Simulation summary

| compound | symmetry | case | theory | electron effective mass [m_0] |
|---|---|---|---|---|
| Na3CuF7 | Cm | - | r2SCAN | 13.00 |
| Ca3Ge2P4 | P21/c | - | r2SCAN | 0.61 |
| Cs2PtBi2 | Cmcm | - | revTPSS | 0.21 |
| Li2CrCl4 | C2/c | - | r²SCAN+U | 2.50 |
| Nb4Pt5Sn5 | I-4 | - | r2SCAN | 0.66 |
| (SF3)(BF4) | Pnma | - | r²SCAN+rVV10 | 7.50 |
| C6H6BIO2 | P-1 | - | r2SCAN | 1.78 |
| Cu4TiS4 | I-42m | - | r2SCAN | 1.30 |
| K3CaHP2O8 | C2/m | - | r2SCAN | 0.53 |
| C3H12AlN | R3m | on the lattice of C3H12GaN | HSE06+D3(BJ) | 1.59 |
| CsPuSe2 | R-3m | - | r²SCAN+rVV10 | 9.80 |
| Sc2STeSe | P2/m | - | MVS | 0.44 |